Computed values

Crystal & Symmetry & Case & Theory & Result \\
\hline
rhombohedral CaNi$_3$(CO$_3$)$_4$ & R32 & at 600 K & r2SCAN+U & frequency at 90% cumulative lattice thermal conductivity 233 cm^-1 \\
cubic Li$_4$Al$_3$Ge$_3$O$_{12}$I & P$\bar{4}$3n & at 600 K & r2SCAN & frequency at 50% cumulative lattice thermal conductivity 36 cm^-1; frequency at 90% cumulative lattice thermal conductivity 122 cm^-1 \\
tetragonal CaMg$_6$ZnO$_8$ & P4/mmm & at 300 K & r2SCAN & frequency at 50% cumulative lattice thermal conductivity 71 cm^-1; frequency at 90% cumulative lattice thermal conductivity 301 cm^-1 \\
monoclinic Na$_3$GaB$_4$O$_9$ & P2$_1$/m & at 600 K & r2SCAN & frequency at 50% cumulative lattice thermal conductivity 59 cm^-1; frequency at 90% cumulative lattice thermal conductivity 181 cm^-1 \\
fluorite-type PtSn$_2$ & - & at 300 K & r2SCAN & frequency at 50% cumulative lattice thermal conductivity 50 cm^-1; frequency at 90% cumulative lattice thermal conductivity 130 cm^-1 \\
RbNaTiO3 & C2/c & at 300 K & r2SCAN & frequency at 50% cumulative lattice thermal conductivity 72 cm^-1; frequency at 90% cumulative lattice thermal conductivity 448 cm^-1 \\
monoclinic niobium oxytriiodide & C2 & at 600 K & r2SCAN+rVV10 & frequency at 50% cumulative lattice thermal conductivity 120 cm^-1; frequency at 90% cumulative lattice thermal conductivity 750 cm^-1 \\
orthorhombic Sr$_2$MnAlO$_5$ & Ima2 & at 600 K & r2SCAN+U & frequency at 50% cumulative lattice thermal conductivity 82 cm^-1; frequency at 90% cumulative lattice thermal conductivity 512 cm^-1 \\
rhombohedral ZnAlAsSe & R3m & at 600 K & r2SCAN & frequency at 50% cumulative lattice thermal conductivity 56 cm^-1; frequency at 90% cumulative lattice thermal conductivity 123 cm^-1 \\
monoclinic RbBe$_2$P$_3$O$_{10}$ & C2/c & at 600 K & r2SCAN & frequency at 50% cumulative lattice thermal conductivity 88 cm^-1; frequency at 90% cumulative lattice thermal conductivity 481 cm^-1 \\
tetragonal praseodymium oxyiodide & P4/nmm & at 600 K & r2SCAN+rVV10 & frequency at 50% cumulative lattice thermal conductivity 58 cm^-1; frequency at 90% cumulative lattice thermal conductivity 377 cm^-1 \\
tetragonal gadolinium pyrosilicate & P4$_1$2$_1$2 & at 600 K & r2SCAN & frequency at 50% cumulative lattice thermal conductivity 62 cm^-1; frequency at 90% cumulative lattice thermal conductivity 137 cm^-1 \\
monoclinic La$_2$GaN$_3$ & C2/c & at 300 K & r2SCAN & frequency at 50% cumulative lattice thermal conductivity 49 cm^-1; frequency at 90% cumulative lattice thermal conductivity 191 cm^-1 \\
monoclinic BaWTeO$_5$F$_2$ & P2$_1$/c & at 300 K & r2SCAN & frequency at 50% cumulative lattice thermal conductivity 37 cm^-1; frequency at 90% cumulative lattice thermal conductivity 356 cm^-1 \\
orthorhombic Ho(TeO$_3$)Cl & Pnma & at 300 K & r2SCAN & frequency at 50% cumulative lattice thermal conductivity 41 cm^-1; frequency at 90% cumulative lattice thermal conductivity 165 cm^-1 \\
orthorhombic Ca$_2$ZrO$_4$ & Pbam & at 300 K & r2SCAN & frequency at 50% cumulative lattice thermal conductivity 89 cm^-1; frequency at 90% cumulative lattice thermal conductivity 249 cm^-1 \\
K3GaO3 & C2/m & at 300 K & r2SCAN & frequency at 50% cumulative lattice thermal conductivity 48 cm^-1; frequency at 90% cumulative lattice thermal conductivity 271 cm^-1 \\
monoclinic aluminum selenide & Cc & at 300 K & r2SCAN+rVV10 & frequency at 50% cumulative lattice thermal conductivity 43 cm^-1; frequency at 90% cumulative lattice thermal conductivity 101 cm^-1 \\
IrSbP & P21/c & at 300 K & r2SCAN & frequency at 50% cumulative lattice thermal conductivity 74 cm^-1; frequency at 90% cumulative lattice thermal conductivity 128 cm^-1 \\
monoclinic CaAu$_2$(SO$_4$)$_4$ & C2/m & at 600 K & r2SCAN & frequency at 50% cumulative lattice thermal conductivity 51 cm^-1; frequency at 90% cumulative lattice thermal conductivity 558 cm^-1 \\
haydeeite (Cu$_3$Mg(OH)$_6$Cl$_2$) & - & at 300 K & r2SCAN+rVV10 & frequency at 50% cumulative lattice thermal conductivity 59 cm^-1; frequency at 90% cumulative lattice thermal conductivity 143 cm^-1 \\
orthorhombic MgZn$_2$CrN$_4$ & Pmn2$_1$ & at 300 K & r2SCAN & frequency at 50% cumulative lattice thermal conductivity 61 cm^-1; frequency at 90% cumulative lattice thermal conductivity 115 cm^-1 \\
trigonal Sm$_2$O$_2$(CN$_2$) & P$\bar{3}$m1 & at 300 K & r2SCAN & frequency at 50% cumulative lattice thermal conductivity 74 cm^-1; frequency at 90% cumulative lattice thermal conductivity 160 cm^-1 \\
tetragonal ZnInAlS$_4$ & I$\bar{4}$ & at 600 K & r2SCAN & frequency at 50% cumulative lattice thermal conductivity 40 cm^-1; frequency at 90% cumulative lattice thermal conductivity 72 cm^-1 \\
rhombohedral Nb$_2$Ru$_3$Ge$_2$ & R3m & at 300 K & r2SCAN & frequency at 50% cumulative lattice thermal conductivity 97 cm^-1; frequency at 90% cumulative lattice thermal conductivity 200 cm^-1 \\
triclinic K$_2$Mg(H$_2$P$_2$O$_7$)$_2$·2H$_2$O & P$\bar{1}$ & at 300 K & r2SCAN & frequency at 50% cumulative lattice thermal conductivity 44 cm^-1 \\
hexagonal LiSrP & P6$_3$/mmc & at 600 K & r2SCAN & frequency at 50% cumulative lattice thermal conductivity 64 cm^-1; frequency at 90% cumulative lattice thermal conductivity 191 cm^-1 \\
double perovskite barium manganese tungstate & - & at 600 K & r2SCAN+U & frequency at 50% cumulative lattice thermal conductivity 75 cm^-1; frequency at 90% cumulative lattice thermal conductivity 336 cm^-1 \\
orthorhombic BaP$_4$Te$_2$ & Pnma & at 600 K & r2SCAN+rVV10 & frequency at 50% cumulative lattice thermal conductivity 68 cm^-1; frequency at 90% cumulative lattice thermal conductivity 188 cm^-1 \\
inverse spinel copper cobaltite & Imma & at 300 K & r2SCAN+U & frequency at 50% cumulative lattice thermal conductivity 84 cm^-1; frequency at 90% cumulative lattice thermal conductivity 211 cm^-1 \\
orthorhombic Tl$_2$Au$_4$S$_3$ & Pmmn & at 300 K & r2SCAN & frequency at 50% cumulative lattice thermal conductivity 23 cm^-1; frequency at 90% cumulative lattice thermal conductivity 105 cm^-1 \\
triclinic Y$_6$PdBr$_{10}$ & P$\bar{1}$ & at 600 K & r2SCAN+rVV10 & frequency at 50% cumulative lattice thermal conductivity 23 cm^-1; frequency at 90% cumulative lattice thermal conductivity 99 cm^-1 \\